When BiZn in No. 61 is calculated with DFT-LDA, the unit cell volume (Z = 8) is 408.5 Å³.